First-principles data

At the r²SCAN+rVV10 with HSE06 band edges level, a Te-on-I substitution (Te(I)) in ScI3 (scandium(III) iodide) (space group R-3) shows a zero-phonon energy for electron capture at a centre of charge 0 of 1.66 eV, a structural relaxation energy after a defect of charge 0 captures an electron of 0.41 eV, an average phonon energy ⟨ħω⟩ for electron trapping at a defect of charge 0 of 25 meV, a lower-bound estimate of the Huang–Rhys parameter S for electron trapping in charge state 0 of 16.4, a classical barrier for nonradiative electron capture in the 0 charge state of 0.94 eV and a free-to-bound emission peak (radiative electron capture, initial q = 0) of 1.25 eV.